Computed values

1. GaV$_{3}$CN (P$\bar{3}$m1): r2SCAN meta-GGA minimum V–C interatomic distance 1.99 Å, minimum V–N interatomic distance 2.01 Å, minimum V–Ga interatomic distance 2.70 Å
2. Ba2AuSi3 (Fddd): r2SCAN meta-GGA closest Si–Si contact distance 2.39 Å, minimum Au–Si interatomic distance 2.51 Å, minimum Ba–Si interatomic distance 3.42 Å
3. VLaON$_{2}$ (P1): r2SCAN meta-GGA minimum V–N interatomic distance 1.69 Å, minimum V–O interatomic distance 1.86 Å, minimum La–O interatomic distance 2.41 Å
4. InZrSc$_{2}$B (P4/mmm): r2SCAN meta-GGA minimum Sc–B interatomic distance 2.32 Å, minimum Zr–B interatomic distance 2.35 Å, minimum Zr–In interatomic distance 3.28 Å
5. Ir$_{3}$Zr$_{2}$Ca (P4/mmm): r2SCAN meta-GGA minimum Zr–Ir interatomic distance 2.73 Å, minimum Ca–Ir interatomic distance 3.13 Å
6. K$_{2}$SrNiN$_{6}$O$_{12}$ (Fm$\bar{3}$): r²SCAN+U minimum N–O interatomic distance 1.25 Å, minimum Ni–N interatomic distance 2.08 Å, minimum Sr–O interatomic distance 2.72 Å, minimum K–O interatomic distance 3.05 Å
7. Tl2GaPaF8 (I-4m2): r2SCAN meta-GGA minimum Pa–F interatomic distance 2.22 Å, minimum Ga–F interatomic distance 2.75 Å, minimum Tl–F interatomic distance 2.79 Å
8. Cr$_{2}$LaB$_{6}$ (Immm): r2SCAN meta-GGA closest B–B contact distance 1.78 Å, minimum Cr–B interatomic distance 2.17 Å, minimum La–B interatomic distance 2.89 Å
9. C$_{6}$H$_{4}$BClF$_{3}$NO$_{2}$ (C2/c): r²SCAN+rVV10 minimum H–O interatomic distance 0.98 Å, minimum C–H interatomic distance 1.08 Å, minimum C–N interatomic distance 1.32 Å, minimum C–F interatomic distance 1.34 Å, minimum B–O interatomic distance 1.35 Å, closest C–C contact distance 1.38 Å
10. CuSbBO$_{5}$ (C2/c): r2SCAN meta-GGA minimum B–O interatomic distance 1.44 Å, minimum Cu–O interatomic distance 1.90 Å, minimum Sb–O interatomic distance 1.94 Å
11. Pd4AgAu3 (P2/m): r2SCAN meta-GGA closest Pd–Pd contact distance 2.75 Å, minimum Pd–Au interatomic distance 2.80 Å, minimum Ag–Au interatomic distance 2.84 Å
12. CsSrBr3 (Pnma): r²SCAN+rVV10 minimum Sr–Br interatomic distance 3.00 Å, minimum Cs–Br interatomic distance 3.62 Å
13. SnIn$_{2}$Au$_{3}$ (Immm): r2SCAN meta-GGA minimum Au–In interatomic distance 2.84 Å, minimum Au–Sn interatomic distance 2.84 Å
14. Nd$_{2}$La$_{2}$O$_{4}$Se$_{3}$ (Amm2): r2SCAN meta-GGA minimum La–O interatomic distance 2.33 Å, minimum Nd–O interatomic distance 2.37 Å, closest Se–Se contact distance 2.49 Å
15. CrNaCs$_{2}$O$_{4}$ (P2$_{1}$): r²SCAN+U minimum Cr–O interatomic distance 1.69 Å, minimum Na–O interatomic distance 2.32 Å, minimum Cs–O interatomic distance 3.04 Å
16. AuPd$_{4}$Ni (Pmmm): r2SCAN meta-GGA closest Pd–Pd contact distance 2.60 Å, minimum Ni–Pd interatomic distance 2.66 Å, closest Au–Au contact distance 2.77 Å
17. NiY$_{4}$B$_{14}$ (P4/mnc): r2SCAN meta-GGA closest B–B contact distance 1.67 Å, minimum Ni–B interatomic distance 2.16 Å, minimum Y–B interatomic distance 2.66 Å
18. CuLa$_{2}$Se (Cmcm): r²SCAN+rVV10 closest Cu–Cu contact distance 2.71 Å, minimum La–Se interatomic distance 3.01 Å
19. Rb$_{6}$PF$_{12}$ (R$\bar{3}$): r2SCAN meta-GGA minimum P–F interatomic distance 1.62 Å, minimum Rb–F interatomic distance 2.63 Å
20. V$_{2}$Cs$_{3}$Cl$_{9}$ (P6$_{3}$/mmc): r²SCAN+U+rVV10 minimum V–Cl interatomic distance 2.30 Å, minimum Cs–Cl interatomic distance 3.58 Å
21. Cu$_{3}$Ca$_{2}$Si (Cm): r2SCAN meta-GGA minimum Cu–Si interatomic distance 2.41 Å, minimum Ca–Cu interatomic distance 2.90 Å
22. ZnMgLa$_{2}$Se$_{5}$ (Cmc2$_{1}$): r2SCAN meta-GGA minimum Zn–Se interatomic distance 2.41 Å, minimum Mg–Se interatomic distance 2.66 Å, minimum La–Se interatomic distance 3.02 Å
23. EuCs$_{2}$H$_{4}$ (I4/mmm): r²SCAN+rVV10 minimum Eu–H interatomic distance 2.35 Å, minimum Cs–H interatomic distance 3.06 Å
24. CaLaPt2P2 (P-3m1): r2SCAN meta-GGA minimum Pt–P interatomic distance 2.39 Å, minimum Ca–Pt interatomic distance 3.13 Å, minimum La–P interatomic distance 3.16 Å
25. NiBa$_{3}$Ge$_{2}$O$_{8}$ (P$\bar{3}$m1): r²SCAN+U minimum Ge–O interatomic distance 1.72 Å, minimum Ni–O interatomic distance 2.12 Å, minimum Ba–O interatomic distance 2.48 Å
26. half-Heusler NiMnSb: r2SCAN meta-GGA minimum Mn–Ni interatomic distance 2.55 Å, minimum Ni–Sb interatomic distance 2.55 Å
27. GaRhRuSc (F$\bar{4}$3m): r2SCAN meta-GGA minimum Ru–Ga interatomic distance 2.68 Å, minimum Sc–Rh interatomic distance 2.68 Å, minimum Sc–Ru interatomic distance 2.68 Å
28. Co4ZnSi3 (R3): r2SCAN meta-GGA minimum Co–Si interatomic distance 2.26 Å, minimum Co–Zn interatomic distance 2.38 Å
29. Mn3Ga4 (C2/m): r2SCAN meta-GGA minimum Mn–Ga interatomic distance 2.56 Å
30. Pd$_{3}$Se$_{4}$ (R$\bar{3}$m): r²SCAN+rVV10 minimum Pd–Se interatomic distance 2.45 Å
31. Nb$_{6}$BiS$_{8}$ (P$\bar{3}$): r2SCAN meta-GGA minimum Nb–S interatomic distance 2.46 Å, minimum Bi–S interatomic distance 3.20 Å
32. rhombohedral AgSbTe$_{2}$: r²SCAN+rVV10 minimum Ag–Te interatomic distance 2.98 Å, minimum Sb–Te interatomic distance 3.08 Å